When a neutral vacant Ge site (Va_Ge) in GaSrGe (No. 194) (Ge-rich limit) is calculated with r²SCAN, the unrelaxed formation energy is 2.19 eV.